First-principles data

Crystal & Symmetry & Method & Result \\
\hline
trigonal Cd2MgO4Sn & P3m1 & MACE-MPA-0 (machine-learned potential) & unit cell volume 127.9 Å³; number of atoms in the cell 8 \\
tetragonal Mg3O4Zn & I4/mmm & PBEsol & unit cell volume 151.2 Å³; number of formula units Z 2; volume per atom 9.449 Å³ \\
tetragonal Al3Nb & P4/mmm & BEEF-vdW & unit cell volume 66.70 Å³; number of atoms in the cell 4; volume per atom 16.68 Å³ \\
YBO3 & R-3c & HSE06 & unit cell volume (hexagonal axes, Z = 6) 355.8 Å³ \\
orthorhombic FeKMoO5 & Ima2 & r2SCAN+U & unit cell volume 524.2 Å³; number of formula units Z 4 \\
hexagonal BiPd & P63/mmc & vdW-DF-cx & unit cell volume (Z = 2) 89.03 Å³ \\
AuCd & R-3m & PET-OMat-S (machine-learned potential) & unit cell volume (hexagonal axes) 117.6 Å³; number of atoms in the cell 6 \\
tetragonal LaPRh & I41md & r²SCAN & unit cell volume 246.6 Å³; number of atoms in the cell 12 \\
Ge2CdS2Te & P3m1 & HSE06 & unit cell volume (Z = 1) 139.6 Å³; volume per atom 23.27 Å³ \\
monoclinic S3SeV3 & Cm & MACE-MPA-0 (machine-learned potential) & unit cell volume 226.8 Å³; number of atoms in the cell 14; volume per atom 16.20 Å³ \\
tetragonal Ag4Ni & I4/m & PET-OMat-S (machine-learned potential) & unit cell volume 163.0 Å³; number of formula units Z 2 \\
monoclinic Br2CaI4Th & C2 & r2SCAN+D4 & unit cell volume 679.2 Å³; number of formula units Z 2; volume per atom 42.45 Å³ \\